Simulation summary

Formula & Symmetry & System & Functional & Remark & Formation energy (E_F = E_g/2) [eV] \\
\hline
Ag2ZnSiS4 & Pmn21 & F on S's site, site 2a at 0 0.39 0.85, in the growth that favours it most & r2SCAN with HSE06 band edges & - & 1.27 \\
K4ZnAs2 & R-3m & point defect Li_Zn, at the chemical potential limit most favorable to the defect & r2SCAN+rVV10 with HSE06 band edges & further charges may be stable & 0.58 \\
cubic zinc thioindate & - & point defect Zn_In, at the chemical potential limit most favorable to the defect & r2SCAN with HSE06 band edges & - & 1.07 \\
VRuAs & F-43m & point defect Vac_As, at the chemical potential limit most favorable to the defect & r2SCAN with HSE06 band edges & - & 3.82 \\
wurtzite-derived cadmium germanium nitride & - & point defect Al_Ge, chemical potentials set by the host's decomposition products & r2SCAN with HSE06 band edges & further charges may be stable & 1.78 \\
tetragonal zircon bismuth vanadium tetraoxide & I41/amd & point defect O_i, at the chemical potential limit most favorable to the defect & r2SCAN with HSE06 band edges & - & 2.37 \\
NaSn2(PO4)3 & R-3c & O vacancy, site 36f at 0.02 0.19 0.91, in the growth that favours it most & r2SCAN with HSE06 band edges & further charges may be stable & 1.59 \\
Na2PtSe2 & Cmc21 & Br on Se's site, site 4a at 0 0.22 0.5, in the growth that favours it most & r2SCAN with HSE06 band edges & - & 1.81 \\
Ba3Ir(CN)3 & P63/m & C vacancy, in the growth that favours it most & r2SCAN with HSE06 band edges & - & 1.03 \\
ZnCN2 & I-42d & interstitial Zn, in equilibrium with the phases into which the crystal would decompose & r2SCAN with HSE06 band edges & further charges may be stable & 2.19 \\
Zn3TeS2 & Cc & point defect N_S, 4a site, fractional coordinates 0.4, 0.26, 0.64, growth limit where the defect forms most readily & r2SCAN with HSE06 band edges & - & 1.35 \\
Pb2ZrTiO6 (lead zirconate titanate 50/50) & R3m & point defect Zr_Ti, at the chemical potential limit most favorable to the defect & r2SCAN with HSE06 band edges & - & 0.05 \\
Ba3Si2As4 & C2/c & point defect P_As, at (0.25, 0.2, 0.29), Wyckoff 8f, defect E_form minimized over allowed chemical potentials & r2SCAN+rVV10 with HSE06 band edges & - & 0.14 \\
two-layer pseudowollastonite (monocalcium silicate) & - & point defect N_O, at (0.11, 0.31, 0.75), Wyckoff 8f, defect E_form minimized over allowed chemical potentials & r2SCAN with HSE06 band edges & further charges may be stable & 1.44 \\
Li2Ti6O13 (lithium hexatitanate) & C2/m & point defect F_O, most favourable growth environment for this defect, position 4i, (x, y, z) = (0.16, 0, 0.9) & r2SCAN with HSE06 band edges & further charges may be stable & -0.89 \\
BaZnP2O7 & P-1 & Ba vacancy, in the growth that favours it most & r2SCAN with HSE06 band edges & further charges may be stable & 0.29 \\
YCuTe2 & P3m1 & point defect I_Te, Wyckoff position 1b at (1/3, 2/3, 0.75), growth conditions that minimize the defect formation energy & r2SCAN+rVV10 with HSE06 band edges & - & 1.02 \\
Y4Al2O9 & P21/c & Cl on O's site, site 4e at 0.19 0.0 0.61, in the growth that favours it most & r2SCAN with HSE06 band edges & - & -0.61 \\
BaSb2Se4 & P21/c & interstitial Sb, in the growth that favours it most & r2SCAN+rVV10 with HSE06 band edges & further charges may be stable & 1.89 \\
Ba2GeTe2Se2 & P21/m & Se on Ge's site, in the growth that favours it most & r2SCAN+rVV10 with HSE06 band edges & further charges may be stable & 1.93 \\
zircon-type scandium orthoarsenate & - & point defect Mo_As, at the chemical potential limit most favorable to the defect & r2SCAN with HSE06 band edges & - & 0.28 \\
Ba2YAlSe5 & P-1 & Al vacancy, in the growth that favours it most & r2SCAN+rVV10 with HSE06 band edges & further charges may be stable & 1.48 \\
SiSeS & Cmmm & point defect N_Se, at the chemical potential limit most favorable to the defect & r2SCAN+rVV10 with HSE06 band edges & further charges may be stable & 2.01 \\
AgSbF6 (silver(I) hexafluoroantimonate) & Ia-3 & point defect S_F, at the chemical potential limit most favorable to the defect & r2SCAN with HSE06 band edges & further charges may be stable & 1.53 \\